r2SCAN+rVV10 run on BaSrGaGeN in P21/m finished: centroid of the Ba-projected phonon DOS = 94 cm⁻¹, centroid of the Sr-projected phonon DOS = 110 cm⁻¹, centroid of the Ga-projected phonon DOS = 176 cm⁻¹, centroid of the Ge-projected phonon DOS = 138 cm⁻¹, centroid of the N-projected phonon DOS = 355 cm⁻¹
DFT (r2SCAN) run on Cu3PSSe3 in Cm, no. 8 finished: centroid of the Cu-projected phonon DOS = 120 cm⁻¹, centroid of the P-projected phonon DOS = 323 cm⁻¹, centroid of the Se-projected phonon DOS = 156 cm⁻¹, centroid of the S-projected phonon DOS = 268 cm⁻¹